[HSE] niobium vanadium selenide NbVSe4 (P-6m2): calculated bandgap E_g for a single spin orientation = 0.51 eV
[HSE] cobalt palladium oxide CoPdO4 (Imm2): calculated bandgap E_g for a single spin orientation = 1.27 eV
[HSE] Na2NiRh3F12 (R-3m): calculated bandgap E_g for a single spin orientation = 3.58 eV
[HSE] cesium rubidium copper bromide Cs2RbCu2Br6 (C2/m): calculated bandgap E_g for a single spin orientation = 4.50 eV